1. thortveitite-type scandium disilicate: DFT-r2SCAN electron density-of-states effective mass 2.1 m_e, effective density of states in the conduction band at 300 K 7.6e+19 cm^-3, energy distance from the lowest conduction band to the next 0.56 eV, hole effective mass 3.9 m_e, hole density-of-states effective mass 6.0 m_e, N_V (300 K) 3.7e+20 cm^-3
2. K3ErBi2S6 in C2/m, no. 12: r2SCAN+rVV10 electron density-of-states effective mass 1.1 m_e, effective density of states in the conduction band at 300 K 3.1e+19 cm^-3, energy distance from the lowest conduction band to the next 0.98 eV, hole effective mass 0.99 m_e, hole density-of-states effective mass 6.8 m_e, N_V (300 K) 4.5e+20 cm^-3
3. Cs5AtBr4 in Immm, no. 71: r2SCAN+rVV10 electron density-of-states effective mass 0.36 m_e, effective density of states in the conduction band at 300 K 5.5e+18 cm^-3, energy distance from the lowest conduction band to the next 0.67 eV, hole effective mass 1.4 m_e, hole density-of-states effective mass 4.6 m_e, N_V (300 K) 2.4e+20 cm^-3
4. rubidium hexafluoroniobate in R-3, no. 148: DFT-r2SCAN electron density-of-states effective mass 27 m_e, effective density of states in the conduction band at 300 K 3.5e+21 cm^-3, energy distance from the lowest conduction band to the next 0.00 eV, hole effective mass 25 m_e, hole density-of-states effective mass 29 m_e, N_V (300 K) 4e+21 cm^-3
5. BaSiO3 in R-3m: DFT-r2SCAN electron density-of-states effective mass 0.45 m_e, effective density of states in the conduction band at 300 K 7.5e+18 cm^-3, energy distance from the lowest conduction band to the next 1.49 eV, hole effective mass 2.3 m_e, hole density-of-states effective mass 2.1 m_e, N_V (300 K) 7.5e+19 cm^-3
6. CdGaSbSe in R3m, no. 160: r2SCAN+rVV10 electron density-of-states effective mass 0.064 m_e, effective density of states in the conduction band at 300 K 4e+17 cm^-3, energy distance from the lowest conduction band to the next 0.64 eV, hole effective mass 0.34 m_e, hole density-of-states effective mass 0.83 m_e, N_V (300 K) 1.9e+19 cm^-3
7. RbBa2NpS5 in Immm, no. 71: r2SCAN+rVV10 electron density-of-states effective mass 5.8 m_e, effective density of states in the conduction band at 300 K 3.5e+20 cm^-3, spacing of the two lowest conduction bands in the spin channel of the CBM 0.07 eV, hole effective mass 2.9 m_e, hole density-of-states effective mass 4.8 m_e, N_V (300 K) 2.6e+20 cm^-3
8. K7Nb(SO4)6 in R-3, no. 148: DFT-r2SCAN electron density-of-states effective mass 29 m_e, effective density of states in the conduction band at 300 K 4e+21 cm^-3, energy distance from the lowest conduction band to the next 0.00 eV, hole density-of-states effective mass 34 m_e, N_V (300 K) 4.9e+21 cm^-3, energy separation between the two highest valence bands 0.00 eV
9. Cs2HBO2 in Cmc21: DFT-r2SCAN electron density-of-states effective mass 2.8 m_e, effective density of states in the conduction band at 300 K 1.2e+20 cm^-3, energy distance from the lowest conduction band to the next 0.20 eV, hole effective mass 14 m_e, hole density-of-states effective mass 13 m_e, N_V (300 K) 1.2e+21 cm^-3
10. C11H13NO in P21, no. 4: r2SCAN+rVV10 electron density-of-states effective mass 2.8 m_e, effective density of states in the conduction band at 300 K 1.2e+20 cm^-3, energy distance from the lowest conduction band to the next 0.08 eV, hole effective mass 8.8 m_e, hole density-of-states effective mass 10 m_e, N_V (300 K) 8.1e+20 cm^-3
11. K2VCl6 in Pnnm, no. 58: r2SCAN+U+rVV10 electron density-of-states effective mass 1.9 m_e, effective density of states in the conduction band at 300 K 6.4e+19 cm^-3, spacing of the two lowest conduction bands in the spin channel of the CBM 0.00 eV, opposite-spin CB edge relative to the overall CB minimum 0.84 eV, hole effective mass 3.6 m_e, hole density-of-states effective mass 2.3 m_e
12. NiRhNbO6 in P42nm, no. 102: r2SCAN+U electron density-of-states effective mass 9.2 m_e, effective density of states in the conduction band at 300 K 7e+20 cm^-3, spacing of the two lowest conduction bands in the spin channel of the CBM 0.00 eV, hole effective mass 3.7 m_e, hole density-of-states effective mass 8.1 m_e, N_V (300 K) 5.8e+20 cm^-3
13. Pb3Bi2Se6 in R-3m, no. 166: r2SCAN+rVV10 electron density-of-states effective mass 0.26 m_e, effective density of states in the conduction band at 300 K 3.2e+18 cm^-3, energy distance from the lowest conduction band to the next 0.29 eV, hole effective mass 0.41 m_e, hole density-of-states effective mass 0.38 m_e, N_V (300 K) 5.8e+18 cm^-3
14. K11Cd2Sb5 in P-1, no. 2: r2SCAN+rVV10 electron density-of-states effective mass 0.19 m_e, effective density of states in the conduction band at 300 K 2e+18 cm^-3, energy distance from the lowest conduction band to the next 0.48 eV, hole effective mass 9.9 m_e, hole density-of-states effective mass 9.0 m_e, N_V (300 K) 6.7e+20 cm^-3
15. Na3Ag3ZnCl8 in R-3m, no. 166: DFT-r2SCAN electron density-of-states effective mass 0.39 m_e, effective density of states in the conduction band at 300 K 6.1e+18 cm^-3, energy distance from the lowest conduction band to the next 1.07 eV, hole effective mass 3.8 m_e, hole density-of-states effective mass 8.7 m_e, N_V (300 K) 6.4e+20 cm^-3
16. AuCrF6 in R-3, no. 148: r2SCAN+U electron density-of-states effective mass 18 m_e, effective density of states in the conduction band at 300 K 1.9e+21 cm^-3, spacing of the two lowest conduction bands in the spin channel of the CBM 0.00 eV, opposite-spin CB edge relative to the overall CB minimum 3.17 eV, hole effective mass 5.0 m_e, hole density-of-states effective mass 12 m_e